DFT results

Ca2GaBiSb [Pmmn], 121Sb Mössbauer spectrum | r2SCAN+rVV10 | Sb isomer shift relative to InSb: 0.51 mm/s | quadrupole coupling eQV_zz at the Sb site: -11.95 mm/s | electric field gradient V_zz at Sb: 27.3 ×10²¹ V/m²
Pu4Sb2AsN2 [C2/m], 121Sb Mössbauer spectrum | r²SCAN | Sb isomer shift relative to InSb: 0.46 mm/s | quadrupole coupling eQV_zz at the Sb site: 3.16 mm/s | electric field gradient V_zz at Sb: -7.21 ×10²¹ V/m² | EFG asymmetry (Sb): 0.37
Tm5Si2Sb2 [Cmce], 121Sb Mössbauer spectrum | r²SCAN | Sb isomer shift relative to InSb: 1.51 mm/s | quadrupole coupling eQV_zz at the Sb site: 1.30 mm/s | electric field gradient V_zz at Sb: -2.96 ×10²¹ V/m² | EFG asymmetry (Sb): 0.74
AgSbSCl2 [Cmcm], 121Sb Mössbauer spectrum | r2SCAN+rVV10 | Sb isomer shift relative to InSb: -7.69 mm/s | quadrupole coupling eQV_zz at the Sb site: -8.49 mm/s | electric field gradient V_zz at Sb: 19.4 ×10²¹ V/m² | EFG asymmetry (Sb): 0.76
Pd6BiSb2 [P-62m], 121Sb Mössbauer spectrum | r²SCAN | Sb isomer shift relative to InSb: 0.35 mm/s | quadrupole coupling eQV_zz at the Sb site: -8.31 mm/s | electric field gradient V_zz at Sb: 18.9 ×10²¹ V/m² | EFG asymmetry (Sb): 0.00
La8Sb3Te4S [R-3m], 121Sb Mössbauer spectrum | r2SCAN+rVV10 | Sb isomer shift relative to InSb: 1.19 mm/s | quadrupole coupling eQV_zz at the Sb site: 0.58 mm/s | electric field gradient V_zz at Sb: -1.32 ×10²¹ V/m² | EFG asymmetry (Sb): 0.67
BaAlSbS4 [P21/m], 121Sb Mössbauer spectrum | r2SCAN+rVV10 | Sb isomer shift relative to InSb: -5.58 mm/s | quadrupole coupling eQV_zz at the Sb site: 9.44 mm/s | electric field gradient V_zz at Sb: -21.5 ×10²¹ V/m² | EFG asymmetry (Sb): 0.32
LiLa2SbO6 [P2_1/c], 121Sb Mössbauer spectrum | r²SCAN | Sb isomer shift relative to InSb: 8.10 mm/s | quadrupole coupling eQV_zz at the Sb site: 0.63 mm/s | electric field gradient V_zz at Sb: -1.45 ×10²¹ V/m² | EFG asymmetry (Sb): 0.65
PuSn2Sb [P4/mmm], 121Sb Mössbauer spectrum | r2SCAN+rVV10 | Sb isomer shift relative to InSb: -1.38 mm/s | quadrupole coupling eQV_zz at the Sb site: -12.73 mm/s | electric field gradient V_zz at Sb: 29.0 ×10²¹ V/m² | EFG asymmetry (Sb): 0.01
Sr3Pd3Sb [Cmcm], 121Sb Mössbauer spectrum | r²SCAN | Sb isomer shift relative to InSb: 1.31 mm/s | quadrupole coupling eQV_zz at the Sb site: 6.43 mm/s | electric field gradient V_zz at Sb: -14.7 ×10²¹ V/m² | EFG asymmetry (Sb): 0.09
Y6RhSb2 [P-62m], 121Sb Mössbauer spectrum | r2SCAN+rVV10 | Sb isomer shift relative to InSb: 1.75 mm/s | quadrupole coupling eQV_zz at the Sb site: 1.24 mm/s | electric field gradient V_zz at Sb: -2.83 ×10²¹ V/m² | EFG asymmetry (Sb): 0.00
RaAl2Sb2O7 [R32], 121Sb Mössbauer spectrum | r²SCAN | Sb isomer shift relative to InSb: -1.43 mm/s | quadrupole coupling eQV_zz at the Sb site: 15.11 mm/s | electric field gradient V_zz at Sb: -34.5 ×10²¹ V/m² | EFG asymmetry (Sb): 0.00
RbSb4F13 [I4/m], 121Sb Mössbauer spectrum | r2SCAN+rVV10 | Sb isomer shift relative to InSb: -6.03 mm/s | quadrupole coupling eQV_zz at the Sb site: 16.44 mm/s | electric field gradient V_zz at Sb: -37.5 ×10²¹ V/m² | EFG asymmetry (Sb): 0.14
CaCu8Sb4 [I4/m], 121Sb Mössbauer spectrum | r²SCAN | Sb isomer shift relative to InSb: 0.69 mm/s | quadrupole coupling eQV_zz at the Sb site: 2.48 mm/s | electric field gradient V_zz at Sb: -5.67 ×10²¹ V/m² | EFG asymmetry (Sb): 0.18
Ba2ZnSbSe5 [Cmc21], 121Sb Mössbauer spectrum | r2SCAN+rVV10 | Sb isomer shift relative to InSb: -4.03 mm/s | quadrupole coupling eQV_zz at the Sb site: 3.52 mm/s | electric field gradient V_zz at Sb: -8.03 ×10²¹ V/m² | EFG asymmetry (Sb): 0.41
SrCaCu2Sb2 [P-3m1], 121Sb Mössbauer spectrum | r²SCAN | Sb isomer shift relative to InSb: 2.04 mm/s | quadrupole coupling eQV_zz at the Sb site: 2.44 mm/s | electric field gradient V_zz at Sb: -5.55 ×10²¹ V/m² | EFG asymmetry (Sb): 0.00
LaRhPdSnSb [P4/nmm], 121Sb Mössbauer spectrum | r²SCAN | Sb isomer shift relative to InSb: 2.12 mm/s | quadrupole coupling eQV_zz at the Sb site: -0.34 mm/s | electric field gradient V_zz at Sb: 0.78 ×10²¹ V/m² | EFG asymmetry (Sb): 0.00
Au2SbTe2 [P-3m1], 121Sb Mössbauer spectrum | r2SCAN+rVV10 | Sb isomer shift relative to InSb: -2.40 mm/s | quadrupole coupling eQV_zz at the Sb site: -1.62 mm/s | electric field gradient V_zz at Sb: 3.70 ×10²¹ V/m² | EFG asymmetry (Sb): 0.00
YFeSbO6 [P312], 121Sb Mössbauer spectrum | r²SCAN | Sb isomer shift relative to InSb: 8.01 mm/s | quadrupole coupling eQV_zz at the Sb site: -3.36 mm/s | electric field gradient V_zz at Sb: 7.65 ×10²¹ V/m² | EFG asymmetry (Sb): 0.07
Ca4Sb2N [I4/mmm], 121Sb Mössbauer spectrum | r2SCAN+rVV10 | Sb isomer shift relative to InSb: 1.21 mm/s | quadrupole coupling eQV_zz at the Sb site: 0.59 mm/s | electric field gradient V_zz at Sb: -1.36 ×10²¹ V/m² | EFG asymmetry (Sb): 0.00
AcSbOSe2 [P4/nmm], 121Sb Mössbauer spectrum | r2SCAN+rVV10 | Sb isomer shift relative to InSb: -5.79 mm/s | quadrupole coupling eQV_zz at the Sb site: 8.24 mm/s | electric field gradient V_zz at Sb: -18.8 ×10²¹ V/m² | EFG asymmetry (Sb): 0.00
Y2Sb [I4/mmm], 121Sb Mössbauer spectrum | r2SCAN+rVV10 | Sb isomer shift relative to InSb: 1.97 mm/s | quadrupole coupling eQV_zz at the Sb site: -0.33 mm/s | electric field gradient V_zz at Sb: 0.76 ×10²¹ V/m² | EFG asymmetry (Sb): 0.00
TiAlSb [I4/mmm], 121Sb Mössbauer spectrum | r²SCAN | Sb isomer shift relative to InSb: 1.13 mm/s | quadrupole coupling eQV_zz at the Sb site: 5.35 mm/s | electric field gradient V_zz at Sb: -12.2 ×10²¹ V/m² | EFG asymmetry (Sb): 0.00
AgWSbO6 [P-31c], 121Sb Mössbauer spectrum | r²SCAN | Sb isomer shift relative to InSb: 7.58 mm/s | quadrupole coupling eQV_zz at the Sb site: -0.79 mm/s | electric field gradient V_zz at Sb: 1.79 ×10²¹ V/m² | EFG asymmetry (Sb): 0.00
BaNi2SbAs [P4/nmm], 121Sb Mössbauer spectrum | r²SCAN | Sb isomer shift relative to InSb: 1.25 mm/s | quadrupole coupling eQV_zz at the Sb site: -3.45 mm/s | electric field gradient V_zz at Sb: 7.87 ×10²¹ V/m² | EFG asymmetry (Sb): 0.00
Au7ZnIn2Sb2 [I4/mmm], 121Sb Mössbauer spectrum | r²SCAN | Sb isomer shift relative to InSb: -2.45 mm/s | quadrupole coupling eQV_zz at the Sb site: 0.98 mm/s
Li2SbAsS4 [Imma], 121Sb Mössbauer spectrum | r²SCAN | Sb isomer shift relative to InSb: -9.14 mm/s | quadrupole coupling eQV_zz at the Sb site: 0.79 mm/s | electric field gradient V_zz at Sb: -1.80 ×10²¹ V/m² | EFG asymmetry (Sb): 0.26
LaAcNi2Sb2 [P-3m1], 121Sb Mössbauer spectrum | r²SCAN | Sb isomer shift relative to InSb: 2.13 mm/s | quadrupole coupling eQV_zz at the Sb site: 2.04 mm/s | electric field gradient V_zz at Sb: -4.64 ×10²¹ V/m² | EFG asymmetry (Sb): 0.00